First-principles data

Within r2SCAN+rVV10 and r2SCAN, WMoTe3Se (space group P-6m2) is found to have a largest shear thickness coupling k2 of 0.1 %, a largest clamped film e31f of 0.14 C/m² and a largest harvesting figure of 0.12 GPa.
åkermanite-type Ba2CoGe2O7 was studied in r2SCAN+U and HSE06, where its largest shear thickness coupling k2 equals 0.8 %, its largest clamped film e31f equals 0.17 C/m² and its largest harvesting figure equals 0.4 GPa.